Calculated properties

formula; symmetry; case; method; remark; result
H6 Mo1 Zn1; R3̄m; -; HSE06; -; theoretical minimum direct band gap 1.429 eV
Cu1 Pd1 Rh1 V1; P4mm; -; r2SCAN; -; "average Bader volume of V 9.4 Å3; average Bader volume of Rh 16.5 Å3; average Bader volume of Pd 16.8 Å3; average Bader volume of Cu 11.3 Å3"
C₁₀H₁₆N₂S₂; C2/c; -; r2SCAN+rVV10; -; "Pugh's ratio B/G 2.69; longitudinal wave velocity 3.86 km/s; speed of sound (transverse waves) 1.93 km/s; Debye sound velocity v_D 2.16 km/s; Debye temperature 312 K; minimum lattice thermal conductivity 1.0 W m⁻¹ K⁻¹"
GaSiO3; P-31m; holes; HSE06 + spin-orbit coupling; -; "maximum PF/τ at 300 K with a Seebeck coefficient of at least 100 μV/K in magnitude 5.0 ×10¹⁰ W/(m K² s); maximum PF/τ at 600 K with a Seebeck coefficient of at least 100 μV/K in magnitude 27 ×10¹⁰ W/(m K² s)"
Pt1 Sb1 Se1; P3m1; -; r2SCAN; -; "interband ε_2 at 3 eV 15; interband ε_2 at 5 eV 6.2"
In1 Ni1 Rh1 Ti1; I4̄m2; -; r2SCAN; -; B_0 177 GPa
S8 Sc3 Zr2; C2/m; -; r2SCAN; -; "number of 3d electrons per scandium atom in filled states 1.6; number of 4d electrons per zirconium atom in filled states 2.6; number of 3p electrons per sulfur atom in filled states 4.7; occupied S 3p band centre relative to E_F -3.77 eV"
B1 Ni1 O5 Sb1; C2/c; -; r2SCAN+U shifted to the HSE06 gap; -; "photon energy hν at the 1 per micron onset of direct absorption 4.72 eV; theoretical absorption onset relative to the band gap 0.08 eV; photon energy hν at the 10 per micron onset of direct absorption 4.93 eV; direct absorption coefficient at 589 nm 0.00 per μm; ideal PCE at 0.5 μm absorber thickness (direct transitions only) 0.0 %"
Cs2 I6 Sn1; Fm3̄m; -; HSE06 + spin-orbit coupling; -; "thermoelectric power of the undoped crystal at 600 K -316 μV K⁻¹; thermoelectric power of the undoped crystal at 900 K -236 μV K⁻¹"
Cs1 Dy1 S3 Zn1; Cmcm; -; r2SCAN+rVV10; 4f levels left out; "E_hull 0.0 meV/atom; mass density 4.75 g/cc"
Fe1 Ir5 Mg2 Si2; P4/mbm; -; r2SCAN; -; "average Bader volume of Mg 5.4 Å3; average Bader volume of Fe 10.2 Å3; average Bader volume of Ir 22.0 Å3; average Bader volume of Si 7.9 Å3"
Al2 B2 O7 Ra1; R32; -; r2SCAN; -; "average partial charge on radium by Bader partitioning 1.71 e; average partial charge on aluminum by Bader partitioning 2.59 e; average partial charge on boron by Bader partitioning 2.43 e; average partial charge on oxygen by Bader partitioning -1.68 e"
Au2ZnSiS2Te2; C2; -; PBEsol+D3(BJ); -; hole effective mass m_h* harmonically averaged over directions 0.609 m_e
N2 O5 Zr4; I4cm; +1% (110) biaxial strain; r2SCAN; -; theoretical minimum direct band gap 2.913 eV
Li3NbV2Co3Al3; Imm2; -; r2SCAN; -; E_f -0.26 eV/atom
Cr5 Ge3; I4/mcm; T/K = 300; r2SCAN; -; "median phonon MFP for thermal transport 6.9 nm; median phonon group velocity (heat-carrying modes) 2.3 km/s; thermal-conductivity-weighted median phonon lifetime 3.0 ps"
C4 Na2 O8 Sn1; C2/c; -; r2SCAN; -; "C11 67.2 GPa; C12 21.9 GPa; C13 17.9 GPa; C22 35.4 GPa; C23 17.5 GPa; C33 46.1 GPa"
ordered Sc₀.₅Ga₀.₅N; P1; -; HSE06; -; theoretical electronic band gap 3.89 eV
Ba3 Ga4 O9; P1̄; -; r2SCAN; -; B_0 77 GPa
B1 C1 U1; Cmcm; -; MACE-MPA-0 (machine-learned potential); -; E_f -0.49 eV/atom
Ba2 S2 Se2 Si1; P2₁/m; -; r2SCAN; -; ε_∞ (r2SCAN) 4.80
C4 Ca1 Cr4; I4/m; -; r2SCAN; -; V/N 10.8 Å³/atom
C1 N1 Zr4; C2/m; -; r2SCAN; the magnetic order is undecided; "site magnetic moment (max.) 0.09 μB; magnetic polarization J 0.14 T; absolute spin polarisation at the Fermi level 29 %"
Ag8 Al2 In1; P1̄; -; r2SCAN; -; "ω_p 6.07 eV; r.m.s. Fermi speed 10.1 ×10⁵ m/s; interconnect figure of merit ρλ 14.3 ×10⁻¹⁶ Ω m²; lowest Drude plasma frequency 5.61 eV; largest principal plasma frequency 6.36 eV; ρλ along the most favorable axis 13.2 ×10⁻¹⁶ Ω m²"
Bi1 S6 Y3; P2₁/m; fluorine substitutional on sulfur; r2SCAN, against HSE06's band edges; -; "E_C − E_D 0.21 eV; acceptor ionization energy ΔE_A from the valence band edge 2.45 eV; deepest defect level measured from the nearest band edge 0.21 eV"
film of Hf₃AlN(001) (Cmcm) on Ti₂AlC(0001) (P6₃/mmc); -; -; r2SCAN+rVV10; -; "separation work 3.57 J m⁻²; shortest interatomic distance across the interface 2.69 Å; work function difference (Hf₃AlN minus Ti₂AlC) -0.92 eV"
Mg3ZnBr8; R-3m; -; r2SCAN+rVV10; -; "first-neighbor distance r(Zn–Br) 2.63 Å; first-neighbor distance r(Mg–Br) 2.66 Å"
Ge1 O3 Sn1; R3̄; conduction electrons; HSE06 + spin-orbit coupling; -; "Seebeck coefficient (1e+18 cm⁻³ doping, 600 K) -697 μV K⁻¹; Seebeck coefficient (1e+19 cm⁻³ doping, 600 K) -499 μV K⁻¹; Seebeck coefficient (1e+20 cm⁻³ doping, 600 K) -300 μV K⁻¹; Seebeck coefficient (1e+21 cm⁻³ doping, 600 K) -109 μV K⁻¹"
aluminum replacing germanium or silicon at the interface of Si₀.₅Ge₀.₅ grown on (001)-oriented germanium; -; 1.55×10¹⁴ cm⁻²; HSE06; the alloy is an ordered stand-in; "energy on the substitutional site in the interior of Ge relative to the main interface site -0.04 eV; solute energy relative to the main interface site (Ge site, third atomic layer on the Ge side) 0.00 eV; relative energy (Ge site in the 2nd Ge atomic layer vs. main interface site) 0.01 eV; energy at the Si site in bulk Si₀.₅Ge₀.₅ relative to the main interface site 0.22 eV"
Cl4 Cu1 Li1; P2₁/c; -; r2SCAN+rVV10; -; "magnitude of e²qQ/h at the Cu site 82.8 MHz; Cu NQR frequency ν_NQR (highest line) 41.4 MHz"
CaTi5O11; Pnma; (010) surface, ending in O over O and Ti2O, from the bulk band edges; HSE06; -; VBM depth below vacuum 7.86 eV
RaFe2OS2; Pmmn; -; HSE06; -; "theoretical minimum direct band gap 3.05 eV; bandgap calculated with spin–orbit coupling (SOC) 2.95 eV"